Computed values

According to r2SCAN, Zn₅Rh₂Ba₅ in C2/m has a density of states at the Fermi level of 0.58 per eV per atom.

At the r2SCAN level, Zn₄RhMg in F-43m shows an ε″ (interband, 3 eV) of 18 and an ε″ (interband, 5 eV) of 9.0.